Calculated properties

r2SCAN meta-GGA gives Ta4Nb2Ga3C3 (C2/c) an energy above the hull (EAH) of 6 meV atom⁻¹, an E_coh of 6.93 eV atom⁻¹, a N(E_F) of 0.39 per eV per atom, a bare Sommerfeld coefficient of 11.2 mJ/(mol K²), a mass density of 11.2 g/cm³ and a formation energy with SOC of -0.591 eV atom⁻¹.
r2SCAN meta-GGA predicts that monoclinic Sc3RhGa3 (C2/m) has an energy above the hull (EAH) of 44 meV atom⁻¹, an E_coh of 4.49 eV atom⁻¹, a N(E_F) of 0.45 per eV per atom, a bare Sommerfeld coefficient of 7.42 mJ/(mol K²) and a mass density of 5.64 g/cm³.